Calculated properties

Within r2SCAN, the 119Sn Mössbauer spectrum of Sr2Ni3PdSn4 [P-4m2] is found to have an average isomer shift relative to CaSnO3 or SnO2 of 1.81 mm/s.